Computed values

HSE06 + spin-orbit coupling gives holes in BaAu2GeSeS3 (P1) a Seebeck coefficient at 900 K (doping 1e+18 per cm³) of 559 μV/K, a Seebeck coefficient at 900 K (doping 1e+19 per cm³) of 362 μV/K and a Seebeck coefficient at 900 K (doping 1e+20 per cm³) of 175 μV/K.

r2SCAN shifted to the HSE06 gap predicts that sodium cobalt sulfide (Na₆CoS₄) (P6₃mc) has a refractive index at 589 nm (across c) of 1.95 and a refractive index at 589 nm (along c) of 1.94.

r2SCAN+rVV10 with HSE06 band edges predicts that the point defect N_S in Tl₂SiS₃ (P-1) (crystallographic site 2i, (x, y, z) = (0.48, 0.75, 1.0)) (remark: further charges may be stable) has a transition level above valence band (0/-1) of 0.47 eV and a transition level below conduction band (0/-1) of 2.17 eV.

PBEsol gives the Y-Ag-Cu-Ga compound YAgCuGa (F-43m) a density of states within about 0.2 eV of the Fermi level of 0.330 states/eV per atom, a mean Fermi velocity of 7.127 10⁵ m/s, a shear modulus (Hill average) of 8.41 GPa, a Young's modulus (Hill average) of 24.52 GPa, an elastic constant C11 of 116.2 GPa and an elastic constant C12 of 86.86 GPa.

r2SCAN+rVV10 gives cesium sodium silver selenide (CsNaAg₂Se₂) (P-3m1) an energy above hull of 22 meV/atom, a cohesive energy of 3.04 eV/atom and a density of 5.62 g/cm³.

r2SCAN gives Be4MnSe5 (I-4) an energy above hull of 36 meV/atom, a cohesive energy of 4.01 eV/atom and a density of 4.33 g/cm³.

r2SCAN gives NbSi5CGe5 (P3m1) an energy of formation of 0.4 eV/atom.

r2SCAN+D3(BJ)+SOC gives HfSn3S6Te2 (P3m1) a volume of 25 Å³/atom.

HSE06 + spin-orbit coupling gives the MgSe/GaSb₀.₄₃₇₅As₀.₅₆₂₅ interface, strained to InP (110) (remark: this method failed a lab check: barrier for electrons) an electron barrier from the first layer into the second of -0.572 eV.

r2SCAN with HSE06's shift gives a-In–Sb–Te (14 at.% In, 33 at.% Sb and 53 at.% Te) (remark: a learned potential made the glass) a refractive index at 1550 nm of 4.916.

PBEsol gives palladium gallium oxide (PdGaO₂) (R-3m) a lowest optical phonon at the zone centre (negative if imaginary) of 137.6 cm⁻¹.

r2SCAN predicts that Ag2SbPS4 (Cm) has an electrons per atom (filled shells, S 3p) of 4.6 and a band centre from the valence band top (filled shells, S 3p) of -3.19 eV.

r2SCAN+rVV10 gives a neutral Te vacancy in Tm2PbTe (R-3m) (Te-rich) a defect formation energy of 4.7 eV.

r2SCAN predicts that crystalline Rh₃Pt/a-HfO₂, with 4.5 interfacial O atoms per nm² (remark: a learned potential made the glass) has a work function of the parted electrode of 6.127 eV and a unrelaxed work of separation of 1.787 J/m².

r2SCAN+U+rVV10 predicts that CsKCuCl4 (P21/m) has an electrons per atom (filled shells, Cs 5p) of 6.0, a band centre from the valence band top (filled shells, Cs 5p) of -6.33 eV, an electrons per atom (filled shells, K 3p) of 6.0, a band centre from the valence band top (filled shells, K 3p) of -11.70 eV, an electrons per atom (filled shells, Cu 3d) of 9.3 and a band centre from the valence band top (filled shells, Cu 3d) of -3.46 eV.

PBEsol predicts that the Ta-Ti-Pt-Al compound TaTiPtAl₃ (P6₃mc) has a density of states within about 0.4 eV of the Fermi level of 0.695 states/eV per atom.

r2SCAN+U predicts that silver iron zirconium fluoride (AgFeZr₂F₁₁) (C2/m) has a density of 4.10 g/cm³.

r2SCAN predicts that the La-Au compound La₃Au₂ (P4/mbm) has a states at the Fermi level per eV per atom of its element (La 5d) of 1.31, a states at the Fermi level per eV per atom of its element (La 4f) of 0.13 and a states at the Fermi level per eV per atom of its element (Au 5d) of 0.078.

r2SCAN gives copper chromium hafnium sulfide (CuCrHfS₄) (P2₁/m) a volume of 19 Å³/atom.

r2SCAN gives silver zirconium phosphate (AgZr₂(PO₄)₃) (R-3c) an electron mass (in the ab plane) of 6.5 m_e and an electron mass (along c) of 3.4 m_e.

r2SCAN + spin-orbit coupling gives holes in Sc4GeTe4 (C2/m) (remark: The undoped crystal's own electrons and holes change the coefficient by 10 μV/K or more up to 10²⁰ per cm³ at 300 K, up to 10²⁰ at 600 K and up to 10²⁰ at 900 K, and the second set's often at heavier doping and lower temperature too. Those values, of which some even have their sign reversed, hang on the overlap, and on giving electrons and holes the same relaxation time. r2SCAN can close a real gap. HSE06 gives these bands no gap) a Seebeck coefficient at 900 K (doping 1e+18 per cm³) of -34 μV/K, a Seebeck coefficient at 900 K (doping 1e+19 per cm³) of -33 μV/K, a Seebeck coefficient at 900 K (doping 1e+20 per cm³) of -26 μV/K and a Seebeck coefficient at 900 K (doping 1e+21 per cm³) of 38 μV/K.

HSE06 gives the (Cᵢ + S_C) complex in carbon (C) (Fd-3m) a net spin moment (charge +2) of 0 μB and a net spin moment (charge +1) of 1 μB.

r2SCAN gives the (101) face of Ag₂Te₂O₇ (Imma) (top layer 2 O, then 2 O and AgTe₃) a work function of 6.0 eV.

r2SCAN with HSE06 band edges gives the point defect F_O in monoclinic magnesium tungsten oxide (Wyckoff position 4g (0.28, 0.39, 0.06)) (remark: further charges may be stable) a transition level above valence band (+1/0) of 3.63 eV and a transition level below conduction band (+1/0) of 1.21 eV.